Simulation summary

Formula, Symmetry, Theory, Largest ωLO among the polar modes [cm⁻¹]
Co3CrSe4, P-43m, r2SCAN+U and HSE06, 294
Br2Fe2O5Sr3, I4/mmm, r2SCAN+U+rVV10 and HSE06, 803
bismuth pentafluoride, C2/c, r2SCAN and r2SCAN+rVV10, 630
Bi14MoO24, P1, DFT (r2SCAN), 899
Pb4Zr3TiO12, P1, DFT (r2SCAN), 800
SrLa4Si3O13, P63, DFT (r2SCAN), 995
Ag2F3, C2/c, r2SCAN and HSE06, 498
F6MnSrZn, P312, r2SCAN+U and HSE06, 463
CaCuScSeS2, Cmcm, DFT (r2SCAN), 346
BaF6SnZn, P3, DFT (r2SCAN), 471
K2Co(SeO4)2·2H2O, P-1, r2SCAN+U and HSE06, 3589
FeH2KO6P2, P63mc, r2SCAN+U and HSE06, 2561
BiKMn, P4/nmm, r2SCAN+rVV10 and HSE06, 184
BiGaSe3, Ama2, r2SCAN and r2SCAN+rVV10, 291
Mg4OSb2, I4/mmm, DFT (r2SCAN), 429
Ba5Bi2O2, P4/mmm, r2SCAN and r2SCAN+rVV10, 302